Computed values

[DFT (r2SCAN)] TaCo2Rh (space group P4/mmm): cell volume = 51.80 Å³, number of atoms in the cell = 4
[hybrid DFT (HSE06)] Heusler FeCo2In: cell volume = 229.1 Å³, number of formula units Z = 4
[SevenNet-0 (machine-learned potential)] orthorhombic ZrSi2O6 (space group #21): cell volume = 318.1 Å³, number of formula units Z = 2
[SevenNet-0+D3(BJ) (machine-learned potential)] rhombohedral BiSbTe3 (space group #160): cell volume (hexagonal axes) = 486.6 Å³, number of formula units Z = 3
[DFT (r2SCAN)] cubic MgIrCuZn (space group #216): cell volume (Z = 4) = 221.4 Å³, volume per atom = 13.84 Å³
[r²SCAN+rVV10] rhombohedral Ag3SbTe3 (space group #148): cell volume (hexagonal axes) = 1140 Å³, number of atoms in the cell = 42
[DFT (r2SCAN)] monoclinic Y3Ga2Al3N8 (space group #6): cell volume = 211.1 Å³, number of formula units Z = 1
[DFT (r2SCAN)] trigonal Ca6N3HI2 (space group #164): cell volume = 245.5 Å³, number of formula units Z = 1
[DFT (r2SCAN)] trigonal Ni15Au6Si (space group #143): cell volume (Z = 1) = 277.2 Å³
[DFT-PBE] rhombohedral NpOsPt (space group #160): cell volume (hexagonal axes) = 663.1 Å³, number of atoms in the cell = 36
[HSE06+D3] orthorhombic HgCdTe2 (space group #55): cell volume = 517.6 Å³, number of formula units Z = 4, volume per atom = 32.35 Å³
[DFT (r2SCAN)] hexagonal barium fluoride (space group #189): cell volume (Z = 3) = 159.8 Å³
[MACE-MPA-0 (machine-learned potential)] rhombohedral La2ZnPtO6 (space group #148): cell volume (hexagonal axes, 30 atoms) = 388.0 Å³
[r²SCAN+U+rVV10] orthorhombic Ag7Fe2O2Cl9 (space group #71): cell volume = 778.0 Å³, number of atoms in the cell = 40
[PET-OMat-S+D3(BJ) (machine-learned potential)] ZrSn2S4Se2 (space group P3m1): cell volume = 209.2 Å³, number of atoms in the cell = 9, volume per atom = 23.25 Å³
[MACE-MPA-0 (machine-learned potential)] Na2ScTa2O8 (space group P4/mmm): cell volume = 196.5 Å³, number of atoms in the cell = 13
[rVV10] monoclinic SbSe2 (space group #12): cell volume (24 atoms) = 687.2 Å³
[PET-OMat-S (machine-learned potential)] orthorhombic Ta3VSe16I2 (space group #22): cell volume = 2484 Å³, number of formula units Z = 4
[PET-OMat-S (machine-learned potential)] trigonal AgCuBrI (space group #156): cell volume (4 atoms) = 117.3 Å³
[DFT (r2SCAN)] ScCrMn (space group Amm2): cell volume = 421.4 Å³, number of atoms in the cell = 24
[DFT (LDA)] cubic HfNb3C4 (space group #221): cell volume = 88.57 Å³, number of formula units Z = 1, volume per atom = 11.07 Å³
[r²SCAN+U] orthorhombic Rb2FeO3 (space group #69): cell volume = 986.9 Å³, number of formula units Z = 8, volume per atom = 20.56 Å³
[DFT-PBEsol] rhombohedral AgAsSe2 (space group #166): cell volume (hexagonal axes, 12 atoms) = 246.9 Å³, volume per atom = 20.58 Å³
[N12] monoclinic CdMg2Zn2O5 (space group #5): cell volume = 248.6 Å³, number of formula units Z = 2